Simulation summary

lanthanum fluoride selenide in #194, conduction electrons / r2SCAN with spin–orbit coupling / Seebeck coefficient at 300 K (doping 1e+18 per cm³) -392 μV/K / Seebeck coefficient at 300 K (doping 1e+19 per cm³) -203 μV/K / Seebeck coefficient at 300 K (doping 1e+20 per cm³) -65 μV/K
bilayer with MgAl₂S₄ on top of MoO₃ / r2SCAN+rVV10 (remark: unreliable, as it has next to no gap) / binding energy 11.4 meV/Å² / spacing 3.06 Å
C36H20N10O10Pb2 in P-1 / r2SCAN+rVV10 shifted to the HSE06 gap / onset of direct absorption at 1 per μm 3.72 eV / calculated onset above band gap 0.09 eV / onset of direct absorption at 10 per μm 4.24 eV / direct absorption at 589 nm 0.00 per μm / efficiency of an ideal solar cell 0.5 μm thick by direct absorption 0.4 %
glassy Si₀.₅₄Ca₀.₃₅La₀.₁₁O₁.₅₉ / r2SCAN+rVV10 (remark: a learned potential made the glass) / Cahill-Pohl minimum thermal conductivity at 300 K 0.99 W/(m K) / Cahill-Pohl minimum thermal conductivity at high temperature 1.1 W/(m K) / longitudinal speed of sound 5.62 km/s / transverse speed of sound 3.01 km/s
Ta₅Si₃/N-terminated diamond(110) interface / DFT-r2SCAN / interface energy 5.80 J/m²
Pd5AlSb in P4/mmm / DFT-r2SCAN / field gradient Vzz (Al) -0.40 ×10²¹ V/m² / field gradient's asymmetry (Al) 0.00 / quadrupole coupling size (Al) 1.42 MHz / highest NQR line (Al) 0.426 MHz / field gradient Vzz (Sb) -1.93 ×10²¹ V/m² / field gradient's asymmetry (Sb) 0.00
Al₃Ni₂La₂ in #12 / DFT-r2SCAN / colour CIELAB (L*) 79 / colour CIELAB (a*) 0.00 / colour CIELAB (b*) 1 / colour CIELAB (C*) 1
Ga₂YLaO₆ in #26 / DFT-r2SCAN / electron mass (along c) 0.43 m_e / electron mass (along a) 0.56 m_e / electron mass (along b) 0.58 m_e
Ga₂Cu₅Y in #71 / DFT-r2SCAN / states at the Fermi level 0.38 per eV per atom
Ga₇Ag₃ in #12 / DFT-r2SCAN / mean Bader basin volume (Ag) 18.7 Å³ / mean Bader basin volume (Ga) 17.0 Å³
NpCa₂N₃ in #12 / DFT-r2SCAN / resistivity times mean free path along worst axis 909 ×10⁻¹⁶ Ω m² / spin polarisation of current 100 %
orthorhombic Sr2Si in Pnma / DFT-HSE06 / calculated least direct gap 0.81 eV / calculated band gap with spin-orbit coupling 0.82 eV
orthorhombic antimony triselenide in #62, under +3% shear between [001] and [010] / HSE06+D3 / mean distance to the nearest neighbour 2.620 Å / shortest distance from Se to its first shell of neighbours 2.580 Å / longest distance from Se to its first shell of neighbours 2.790 Å
Na5U2Cl12 in P-1 / DFT-HSE06 / sizes of the largest moments within atomic spheres (U) 2.29 μB
(100) Ga₃Co₂Ca surface in #63, top layer half a plane of CaGa, then Ga / DFT-r2SCAN / surface energy 1.20 J/m2
hexagonal yttrium oxysulphide, Cr_Y, at the chemical potential limit most favorable to the defect / r2SCAN with HSE06 band edges / formation energy with Fermi level at valence band top (charge -3) 12.72 eV
sulphur dioxide in #136 / DFT (LDA) / density of states within about 0.2 eV of the Fermi level 0.100 states/eV per atom
β-FeTiH in #51 / DFT-r2SCAN (remark: metallic, and in good metals electrons carry most of the heat) / bulk over shear modulus 1.51 / longitudinal sound speed 6.51 km/s / transverse sound speed 3.86 km/s / mean sound speed 4.28 km/s / Debye temperature 596 K / minimum lattice thermal conductivity 1.7 W/(m K)
Ag3SbSe2S2 in C2 / DFT-HSE06 / calculated least direct gap 1.07 eV / calculated band gap with spin-orbit coupling 1.06 eV / calculated least direct gap with spin-orbit coupling 1.06 eV
InZrHf₄ in #12 / DFT-r2SCAN / calculated band gap 0.00 eV
SnInAuTe₄ in #82 / DFT-HSE06 / calculated least direct gap 0.87 eV
(100) W₂As₃ surface in #12, top layer As, then As, As and W / DFT-r2SCAN / tensile surface stress averaged over directions 2.9 N/m
Ga₂Rh₄FeCr in #123 / DFT-r2SCAN / permittivity at 633 nm (ε1) 8.7 / permittivity at 633 nm (ε2) 26
YbHfRh2 in P4/mmm / DFT-r2SCAN / interband ε2 (0.5 eV) 86 / interband ε2 (0.75 eV) 55 / interband ε2 (1 eV) 33 / interband ε2 (1.25 eV) 24 / interband ε2 (1.5 eV) 18 / interband ε2 (2 eV) 13
TiAg₃Y₃Se₈ in #166 / r2SCAN+rVV10 / electron mass (in the ab plane) 1.6 m_e / electron mass (along c) 2.9 m_e
(10-10) FeLa₃SiS₇ surface in #173, top layer half a plane of Fe, then S / DFT-r2SCAN / outer atoms move out from slab middle (Fe) -0.67 Å
NiSi₂(111) (Fm-3m)/SrIn₂O₄(100) (Pnma) / r2SCAN+rVV10 / shortest distance across 1.64 Å / interface dipole 0.76 eV
silver yttrium molybdate in #119 / DFT-r2SCAN / mean electron effective mass 1.10 m_e
ZnCu₂O₄ in #227, V_Cu⁰, Cu-rich / DFT-r2SCAN / unrelaxed formation energy 6.19 eV
Zn₅Rh₆Nb in #65 / DFT-r2SCAN / unscreened plasma energy of free electrons 4.09 eV / least unscreened plasma energy over polarisations 3.60 eV / lowest plasmon 14.08 eV / sunlight absorbed by an opaque piece 43 % / daylight through a 10 nm film 19 % / width of hyperbolic range 0.00 eV
PuY₂CeP₄ in #10 / DFT-r2SCAN / sizes of spin moments (with spin-orbit coupling, Ce) 0.77 μB / sizes of spin moments (with spin-orbit coupling, Pu) 4.47 μB / net spin moment (with spin-orbit coupling) 4.78 μB per formula unit
cubic sodium chlorate / HSEsol / static dielectric constant 5.2; vs experiment: static permittivity 5.28